Calculated properties

When cubic MgAg2In (Fm-3m, no. 225) is calculated with r²SCAN, the energy above hull is 0.0 meV/atom, the cohesive energy is 2.62 eV/atom, the states at Fermi level is 0.20 per eV per atom, the unenhanced Sommerfeld coefficient is 1.84 mJ/(mol K²) and the density is 7.87 g/cm³.

We ran r²SCAN on tetragonal Sc3AgC (I4/mcm, no. 140) and found that its energy above hull is 0.0 meV/atom, its cohesive energy is 4.99 eV/atom, its states at Fermi level is 0.96 per eV per atom, its unenhanced Sommerfeld coefficient is 11.35 mJ/(mol K²) and its density is 4.64 g/cm³.

We ran r²SCAN on hexagonal Ca2Au6Sn3 (P-62m, no. 189) and found that its energy above hull is 85 meV/atom, its cohesive energy is 3.55 eV/atom, its states at Fermi level is 0.36 per eV per atom, its unenhanced Sommerfeld coefficient is 9.2 mJ/(mol K²), its density is 10.43 g/cm³ and its formation energy with spin-orbit coupling is -0.418 eV/atom.

We ran r²SCAN on monoclinic FePd6Pt3 (P21/m, no. 11) and found that its energy above hull is 39 meV/atom, its cohesive energy is 4.72 eV/atom, its states at Fermi level is 1.01 per eV per atom, its unenhanced Sommerfeld coefficient is 23.9 mJ/(mol K²), its density is 14.34 g/cm³ and its formation energy with spin-orbit coupling is -0.093 eV/atom.

We ran r²SCAN on tetragonal Ca2Pt4AgSb3 (P-4m2, no. 115) and found that its energy above hull is 72 meV/atom, its cohesive energy is 4.46 eV/atom, its states at Fermi level is 0.38 per eV per atom, its unenhanced Sommerfeld coefficient is 9.0 mJ/(mol K²), its density is 10.09 g/cm³ and its formation energy with spin-orbit coupling is -0.688 eV/atom.

We ran r²SCAN on orthorhombic Au3In2Sn (Immm, no. 71) and found that its energy above hull is 60 meV/atom, its cohesive energy is 3.23 eV/atom, its states at Fermi level is 0.36 per eV per atom, its unenhanced Sommerfeld coefficient is 5.16 mJ/(mol K²), its density is 11.32 g/cm³ and its formation energy with spin-orbit coupling is -0.170 eV/atom.

We ran r²SCAN on hexagonal Y2ZnAl3 (P63/mmc, no. 194) and found that its energy above hull is 39 meV/atom, its cohesive energy is 3.93 eV/atom, its states at Fermi level is 0.72 per eV per atom, its unenhanced Sommerfeld coefficient is 10.14 mJ/(mol K²) and its density is 4.52 g/cm³.

We ran r2SCAN+rVV10 on rhombohedral TaSeS (R3m, no. 160) and found that its energy above hull is 4 meV/atom, its states at Fermi level is 0.52 per eV per atom, its unenhanced Sommerfeld coefficient is 3.69 mJ/(mol K²), its density is 7.74 g/cm³ and its formation energy with spin-orbit coupling is -1.069 eV/atom.

We ran r²SCAN on Sr6Pd2Pt (Pnnm) and found that its energy above hull is 40 meV/atom, its cohesive energy is 3.25 eV/atom, its states at Fermi level is 0.40 per eV per atom, its unenhanced Sommerfeld coefficient is 8.37 mJ/(mol K²), its density is 4.44 g/cm³ and its formation energy with spin-orbit coupling is -0.492 eV/atom.

When Sc2NiIrAl4 (Amm2) is calculated with r²SCAN, the energy above hull is 40 meV/atom, the cohesive energy is 5.07 eV/atom, the states at Fermi level is 0.55 per eV per atom, the unenhanced Sommerfeld coefficient is 10.32 mJ/(mol K²), the density is 5.64 g/cm³ and the formation energy with spin-orbit coupling is -0.791 eV/atom.

We ran r²SCAN on Ba3Nb5O15 (P4/mbm) and found that its energy above hull is 1 meV/atom, its cohesive energy is 6.64 eV/atom, its states at Fermi level is 0.11 per eV per atom, its unenhanced Sommerfeld coefficient is 6.0 mJ/(mol K²) and its density is 5.82 g/cm³.

We ran r²SCAN on Sr2Pt6GeAs (C2/m) and found that its energy above hull is 86 meV/atom, its cohesive energy is 5.17 eV/atom, its states at Fermi level is 0.33 per eV per atom, its unenhanced Sommerfeld coefficient is 7.7 mJ/(mol K²), its density is 11.83 g/cm³ and its formation energy with spin-orbit coupling is -0.685 eV/atom.

We ran r²SCAN on La2Ir3InGa4 (P-4m2) and found that its energy above hull is 91 meV/atom, its cohesive energy is 5.00 eV/atom, its states at Fermi level is 0.71 per eV per atom, its unenhanced Sommerfeld coefficient is 16.8 mJ/(mol K²), its density is 10.46 g/cm³ and its formation energy with spin-orbit coupling is -0.699 eV/atom.

When cubic Pd4Al (P213, no. 198) is calculated with r²SCAN, the energy above hull is 18 meV/atom, the cohesive energy is 4.52 eV/atom, the states at Fermi level is 0.40 per eV per atom, the unenhanced Sommerfeld coefficient is 4.75 mJ/(mol K²) and the density is 10.22 g/cm³.

When orthorhombic Y3Ag2Al9 (Immm, no. 71) is calculated with r²SCAN, the energy above hull is 14 meV/atom, the cohesive energy is 4.02 eV/atom, the states at Fermi level is 0.28 per eV per atom, the unenhanced Sommerfeld coefficient is 9.2 mJ/(mol K²) and the density is 4.46 g/cm³.

When Sc3AuN (Pm-3m) is calculated with r²SCAN, the energy above hull is 44 meV/atom, the cohesive energy is 5.35 eV/atom, the states at Fermi level is 1.21 per eV per atom, the unenhanced Sommerfeld coefficient is 14.25 mJ/(mol K²), the density is 6.82 g/cm³ and the formation energy with spin-orbit coupling is -1.312 eV/atom.

We ran r2SCAN+rVV10 on orthorhombic Ba2GaN (Pnma, no. 62) and found that its energy above hull is 22 meV/atom, its cohesive energy is 3.71 eV/atom, its states at Fermi level is 0.37 per eV per atom, its unenhanced Sommerfeld coefficient is 3.52 mJ/(mol K²) and its density is 5.24 g/cm³.

We ran r²SCAN on Pd6Te (R-3m) and found that its energy above hull is 43 meV/atom, its cohesive energy is 3.97 eV/atom, its states at Fermi level is 0.67 per eV per atom, its unenhanced Sommerfeld coefficient is 11.13 mJ/(mol K²), its density is 11.43 g/cm³ and its formation energy with spin-orbit coupling is -0.128 eV/atom.

We ran r²SCAN on orthorhombic La2Ni9Ga (Cmmm, no. 65) and found that its energy above hull is 5 meV/atom, its cohesive energy is 4.70 eV/atom, its states at Fermi level is 0.71 per eV per atom, its unenhanced Sommerfeld coefficient is 20.2 mJ/(mol K²) and its density is 8.49 g/cm³.

We ran r²SCAN on La2AuGa (P21/m) and found that its energy above hull is 59 meV/atom, its cohesive energy is 4.27 eV/atom, its states at Fermi level is 0.74 per eV per atom, its unenhanced Sommerfeld coefficient is 6.96 mJ/(mol K²), its density is 8.03 g/cm³ and its formation energy with spin-orbit coupling is -0.754 eV/atom.

When ScMg6Zr (P4/mmm) is calculated with r²SCAN, the energy above hull is 10 meV/atom, the cohesive energy is 2.52 eV/atom, the states at Fermi level is 0.26 per eV per atom, the unenhanced Sommerfeld coefficient is 4.80 mJ/(mol K²) and the density is 2.60 g/cm³.

We ran r2SCAN+U on orthorhombic CuNiMnO4 (Imma, no. 74) and found that its energy above hull is 50 meV/atom, its states at Fermi level is 0.26 per eV per atom, its unenhanced Sommerfeld coefficient is 4.27 mJ/(mol K²) and its density is 5.68 g/cm³.

When Pd5Bi2 (C2/m) is calculated with r²SCAN, the energy above hull is 0.0 meV/atom, the cohesive energy is 3.84 eV/atom, the states at Fermi level is 0.40 per eV per atom, the unenhanced Sommerfeld coefficient is 6.51 mJ/(mol K²), the density is 12.48 g/cm³ and the formation energy with spin-orbit coupling is -0.196 eV/atom.

We ran r²SCAN on tetragonal YCr2Si2 (I4/mmm, no. 139) and found that its energy above hull is 0.0 meV/atom, its cohesive energy is 4.65 eV/atom, its states at Fermi level is 0.43 per eV per atom, its unenhanced Sommerfeld coefficient is 5.10 mJ/(mol K²) and its density is 4.88 g/cm³.

When tetragonal VMo14Cr (P4/mmm, no. 123) is calculated with r²SCAN, the energy above hull is 36 meV/atom, the cohesive energy is 5.43 eV/atom, the states at Fermi level is 0.48 per eV per atom, the unenhanced Sommerfeld coefficient is 18.1 mJ/(mol K²) and the density is 9.85 g/cm³.

We ran r²SCAN on cubic Ni3Zn (Pm-3m, no. 221) and found that its energy above hull is 22 meV/atom, its cohesive energy is 3.96 eV/atom, its states at Fermi level is 0.62 per eV per atom, its unenhanced Sommerfeld coefficient is 5.88 mJ/(mol K²) and its density is 9.10 g/cm³.

As measured, Hf2Be17 (R-3m) has a density of 4.78 g/cm³ (rhombohedral, X-ray density). We ran r²SCAN on rhombohedral Hf2Be17 (R-3m, no. 166) and found that its energy above hull is 0.0 meV/atom, its cohesive energy is 4.31 eV/atom, its states at Fermi level is 0.16 per eV per atom, its unenhanced Sommerfeld coefficient is 7.0 mJ/(mol K²), its density is 4.83 g/cm³ and its formation energy with spin-orbit coupling is -0.244 eV/atom.

We ran r²SCAN on hexagonal Zr3RhPt2Al3 (P-62m, no. 189) and found that its energy above hull is 0.0 meV/atom, its cohesive energy is 6.03 eV/atom, its states at Fermi level is 0.48 per eV per atom, its unenhanced Sommerfeld coefficient is 10.17 mJ/(mol K²), its density is 8.90 g/cm³ and its formation energy with spin-orbit coupling is -1.072 eV/atom.

When tetragonal Zr2VAl (P4/mmm, no. 123) is calculated with r²SCAN, the energy above hull is 51 meV/atom, the cohesive energy is 5.16 eV/atom, the states at Fermi level is 0.60 per eV per atom, the unenhanced Sommerfeld coefficient is 5.60 mJ/(mol K²) and the density is 5.62 g/cm³.

We ran r²SCAN on La3YGe2 (Immm) and found that its energy above hull is 62 meV/atom, its cohesive energy is 4.67 eV/atom, its states at Fermi level is 0.66 per eV per atom, its unenhanced Sommerfeld coefficient is 9.42 mJ/(mol K²) and its density is 6.08 g/cm³.

We ran r2SCAN+rVV10 on trigonal Pt2GaSe3 (P-3m1, no. 164) and found that its energy above hull is 73 meV/atom, its cohesive energy is 4.35 eV/atom, its states at Fermi level is 0.21 per eV per atom, its unenhanced Sommerfeld coefficient is 3.00 mJ/(mol K²), its density is 9.68 g/cm³ and its formation energy with spin-orbit coupling is -0.441 eV/atom.

We ran r²SCAN on hexagonal Zr2PtAuAl2 (P-6m2, no. 187) and found that its energy above hull is 110 meV/atom, its cohesive energy is 5.45 eV/atom, its states at Fermi level is 0.46 per eV per atom, its unenhanced Sommerfeld coefficient is 6.48 mJ/(mol K²), its density is 9.67 g/cm³ and its formation energy with spin-orbit coupling is -0.861 eV/atom.